{"formula": "Tm2NdNa3Te6", "sg": "C2/m, monoclinic", "xc": "r2SCAN+rVV10", "remark": "4f levels left out", "formation energy relative to the convex hull [meV/atom]": 4, "density [g cm⁻³]": 5.85, "heat of formation with spin-orbit effects included [eV atom⁻¹]": -1.538}